Computed values

Li<sub>4</sub>PdSn (No. 63) by r2SCAN => conventional cell volume 380.9 Å³, number of atoms in the cell 24, volume per atom 15.87 Å³
TiAl3-type Pd3In (I4/mmm) by r2SCAN+rVV10 => conventional cell volume (Z = 2) 127.1 Å³
CuSb<sub>2</sub>Se<sub>4</sub> (No. 164) by PBE => conventional cell volume (14 atoms) 377.2 Å³
CrMg<sub>6</sub> (No. 225) by MS-PBEl (remark: not the ground state) => conventional cell volume 668.9 Å³, number of formula units Z 4, volume per atom 23.89 Å³
AgIn(SeO4)2 (C2/m) by r2SCAN => conventional cell volume 350.2 Å³, number of formula units Z 2, volume per atom 14.59 Å³
scheelite-type scandium vanadate (No. 88) by PBEsol => conventional cell volume 247.7 Å³, number of atoms in the cell 24, volume per atom 10.32 Å³
Si<sub>2</sub>Ge<sub>5</sub>C (No. 156) by PBE => conventional cell volume (8 atoms) 160.7 Å³
CuInSn<sub>2</sub>O<sub>6</sub> (No. 146) by r2SCAN => conventional cell volume (hexagonal axes, 30 atoms) 372.8 Å³
ordered InSb<sub>0.75</sub>As<sub>0.25</sub> (No. 156) by PBE => conventional cell volume (8 atoms) 280.1 Å³, volume per atom 35.02 Å³
ErRhGeH (No. 62) by r2SCAN => conventional cell volume 228.3 Å³, number of formula units Z 4
NiAl<sub>2</sub> (No. 164) by PBE => conventional cell volume (Z = 1) 41.53 Å³
ZnLu<sub>2</sub>O<sub>4</sub> (No. 227) by PET-OMat-S+D3(BJ) (machine-learned potential) => conventional cell volume (56 atoms) 747.4 Å³, volume per atom 13.35 Å³
Ni<sub>2</sub>CuIn (No. 123) by MS-B86bl => conventional cell volume (Z = 1) 51.69 Å³, volume per atom 12.92 Å³
magnesium gallate (No. 74) by r2SCAN => conventional cell volume 570.6 Å³, number of formula units Z 8
Zr<sub>4</sub>Ir<sub>4</sub>SiGe<sub>3</sub> (No. 6) by PBEsol => conventional cell volume (12 atoms) 195.7 Å³
Ac<sub>2</sub>AlN<sub>3</sub> (No. 64) by r2SCAN => conventional cell volume (Z = 8) 813.1 Å³